| compound | space group | case | functional | remark | result |
|---|---|---|---|---|---|
| Magnéli phase Ti6O11 | P-1 | - | r2SCAN+U | - | slope of E_g versus pressure -10.3 meV/GPa; calculated bandgap volume deformation potential α_V 2.03 eV; d(log moment)/d(log volume) 0.45; bulk modulus 197 GPa |
| RhWO₄ | Cmmm, #65 | - | PET-OMat-S (machine-learned potential) | doubtful: it relaxed to a cell whose proportions differ from the given one's by over 8% | volume per atom 11.4 Å^3/atom |
| Sn₇Ti₃O₂₀ | Cmmm, #65 | fluorine dopant on an oxygen site, 8o site at (0.2, 0, 0.3) | r2SCAN with HSE06 band edges | further charges may be stable | E_ZPL (hole capture, initial charge 0) 3.19 eV; Franck-Condon shift d_FC for capture of a hole by a center of charge 0 0.75 eV; mean phonon energy E_ph for capture of a hole by the 0 charge state 80 meV; lower bound on the HR factor for hole capture at charge 0 9.4; classical activation energy for non-radiative capture of a hole by the defect with charge 0 1.98 eV; photoluminescence peak energy for radiative recombination of a valence-band hole with the defect in charge state 0 2.44 eV |
| InAl2P2Sb | Imm2 | - | DFT (PBEsol) | without LO-TO splitting | top zone-centre optical mode 424 cm^-1 |
| Al₅CuW₂ | P4/mmm, #123 | - | r2SCAN meta-GGA | - | elastic constant C11 281 GPa; elastic constant C12 148 GPa; elastic constant C13 78.6 GPa; elastic constant C33 342 GPa; elastic constant C44 121 GPa; elastic constant C66 177 GPa |
| Al₂SrSiO₃N₂ | P2₁2₁2₁, #19 | - | r2SCAN meta-GGA | - | closest Si–O contact distance 1.66 angstrom; closest Si–N contact distance 1.72 angstrom; closest Al–O contact distance 1.74 angstrom; closest Sr–O contact distance 2.50 angstrom |
| Cu3PSe3S | Cm | Mg on Cu's site, site 2a at 0 0 0 | HSE06 hybrid DFT | further charges may be stable | E(1+/0) - E_VBM 1.09 eV; E_CBM - E(1+/0) 0.03 eV |
| Zr₃CoS₆ | R3̄, #148 | - | r2SCAN meta-GGA | metallic, and in good metals electrons carry most of the heat | ratio of bulk modulus to shear modulus 1.53; longitudinal sound velocity v_L 5.36 km/s; shear wave velocity 3.17 km/s; average acoustic velocity 3.51 km/s; Debye temp. 386 K; amorphous limit of the lattice thermal conductivity 0.89 W/m-K |
| Ca4Hf3O10 | I4/mmm | on the lattice of Sr4Hf3O10 | HSE06 hybrid DFT | - | calculated lowest direct band-gap energy E_dir 5.487 eV |
| VTiSe₄ | P2/m, #10 | - | r2SCAN+rVV10 | - | Ti 3d PDOS per atom integrated over occupied states 2.7; normalized first moment of the occupied Ti 3d projected density of states about E_F -2.76 eV; V 3d PDOS per atom integrated over occupied states 3.7; normalized first moment of the occupied V 3d projected density of states about E_F -2.18 eV; Se 4p PDOS per atom integrated over occupied states 4.4; normalized first moment of the occupied Se 4p projected density of states about E_F -2.92 eV |
| In₂Sc₆O(311) slab | Fm3̄m, #225 | - | r2SCAN meta-GGA | - | E_vac − E_F 3.47 eV |
| Al₉Ir₃Sr₂ | C2/c, #15 | - | r2SCAN meta-GGA | - | electric field gradient V_zz at Sr -1.70 ×10²¹ V/m²; EFG asymmetry (Sr) 0.41; unsigned quadrupole coupling constant (QCC) of Sr 12.5 MHz; position of the highest-frequency peak in the strontium NQR spectrum 2.06 MHz |
| MgGaInO₄ | R3m, #160 | under biaxial strain of -1.6% in the (0001) plane | DFT-LDA | doubtful | reciprocal of the direction-averaged inverse hole effective mass 2.640 m0 |
| CdZn(SeCN)4 | I-4 | - | r2SCAN meta-GGA | - | effective mass of electrons in the (001) plane 1.6 m0; electron effective mass m_e* along the c direction 1.4 m0 |
| YMnB | P4/nmm | (001) surface | r2SCAN meta-GGA | - | specific surface energy 0.86 J/m² |
| Ru₅V₄Ti | P4/mmm, #123 | - | r2SCAN meta-GGA | - | absorption cross section per particle volume (C_abs/V) for a small sphere immersed in water, 400 to 700 nm 6.8 μm²/μm³; absorption cross section per particle volume (C_abs/V) for a small sphere immersed in water, 700 to 1350 nm 4.2 μm²/μm³ |
| Ge₁₀SiC | Cm, #8 | neutral native silicon interstitial, vs. pure elements, 36 atoms/cell | r2SCAN+rVV10 | doubtful: it includes the strain energy of another functional's geometry | defect formation enthalpy ΔH_f 0.86 eV |
| Ga₄IrRh₃La₂ | P4̄m2, #115 | - | r2SCAN meta-GGA | metallic, and in good metals electrons carry most of the heat | ratio of bulk modulus to shear modulus 2.27; longitudinal sound velocity v_L 4.40 km/s; shear wave velocity 2.32 km/s; average acoustic velocity 2.60 km/s; Debye temp. 291 K; amorphous limit of the lattice thermal conductivity 0.71 W/m-K |
| InAuTi | P6₃/mmc, #194 | - | r2SCAN meta-GGA | - | formation energy from the elements -0.31 eV per atom |
| NiZrGe(001) slab | Pnma, #62 | slab thickness = 14.6 Å | r2SCAN meta-GGA | - | calculated E_gap 0.00 eV |
| ZnMgLa₂Te₅ | Cmc2₁, #36 | lanthanum vacancy, Wyckoff position 4a (0, 0.11, 0) | r2SCAN+rVV10 with HSE06 band edges | further charges may be stable | zero-phonon line (ZPL) for electron capture at q = -2 0.78 eV; d_FC (electron capture, initial charge state -2) 0.20 eV; mean phonon energy E_ph for capture of an electron by the -2 charge state 17 meV; Huang–Rhys factor S (lower bound, electron capture, q = -2) 11.4; classical ΔE_b for nonradiative electron capture at charge -2 0.44 eV; luminescence band maximum for radiative capture of an electron by the defect with charge -2 0.58 eV |
| HgCdSe2 | Cm | holes | HSE06 + SOC | - | thermoelectric power at 900 K and a carrier density of 1e+18 cm⁻³ -19 uV/K; thermoelectric power at 900 K and a carrier density of 1e+19 cm⁻³ 431 uV/K; thermoelectric power at 900 K and a carrier density of 1e+20 cm⁻³ 267 uV/K; thermoelectric power at 900 K and a carrier density of 1e+21 cm⁻³ 114 uV/K |
| ZrTiN2 | R-3m | - | r2SCAN meta-GGA | - | width of the energy range where the principal components of Re ε differ in sign 0.00 eV; mean interband ε″ (800–2500 nm) 11 |
| SnPbTe₂ | P4/mmm, #123 | holes | HSE06 + SOC | - | thermoelectric power at 900 K and a carrier density of 1e+18 cm⁻³ 27 uV/K; thermoelectric power at 900 K and a carrier density of 1e+19 cm⁻³ 60 uV/K; thermoelectric power at 900 K and a carrier density of 1e+20 cm⁻³ 168 uV/K; thermoelectric power at 900 K and a carrier density of 1e+21 cm⁻³ 101 uV/K |